Computed values

compound, space group, system, method, result
Fe(BF4)2, "C2/m, monoclinic", "(110)-oriented surface, top layer F, then F and B", r2SCAN+U+rVV10, m_loc of the uppermost Fe sites 3.49 μB
double perovskite Sr2FeReO6, "I4/m, tetragonal", "(100)-oriented surface, top layer a half layer of O, then a half layer of O and Sr2FeReO2", r²SCAN, m_loc of the uppermost Fe sites 3.33 μB; m_loc of the uppermost Re sites 0.33 μB
K2Mn3S4, "P2/c, monoclinic", "(001)-oriented surface, top layer a half layer of KMn, then S", r²SCAN, m_loc of the uppermost Mn sites 4.19 μB